Q: What does r2SCAN+U give for NiTaO₄ (I4₁md)?
A: The formation energy is -2.21 eV atom⁻¹.

Task: estimate the r²SCAN result for W₅AuBi (P3m1).
Answer: cell volume per atom 18.8 A^3/atom

Task: estimate the HISS+SOC result for ScGaO₃ (P6₃/mmc).
Answer: calculated bandgap energy 5.73 eV

Q: What does r²SCAN give for the 119Sn Mössbauer spectrum of Zn3SnS2F6 (P-3m1)?
A: The Sn Mössbauer isomer shift with respect to CaSnO₃ or SnO₂ is -0.22 mm/s, the quadrupole splitting ΔE_Q of Sn is 0.05 mm/s, the principal EFG component V_zz at the Sn site is -0.56 ×10²¹ V/m² and the quadrupole asymmetry parameter for tin is 0.00.

Task: estimate the r2SCAN+U result for CsCoRuF₆ (P1̄).
Answer: density of states effective mass for electrons 16 m0, effective density of states for electrons at room temperature 1.7e+21 per cm³, CB1–CB2 separation within the CBM spin channel 0.00 eV, energy of the opposite-spin conduction band minimum above the CBM 0.93 eV, effective hole mass 5.8 m0 and m_dh* 7.9 m0

Q: What does PET-OMat-S (machine-learned potential) give for Sn2CdZnSe4 (I-42m)?
A: The formation energy is -0.39 eV atom⁻¹.

Q: What does PBEsol give for BaSr3In4N4 (I4mm)?
A: The bulk modulus is 62 GPa.

Task: estimate the r²SCAN result for BaAu₂GaGe (I4̄m2).
Answer: density of states at the Fermi level with spin-orbit coupling 0.44 per eV per atom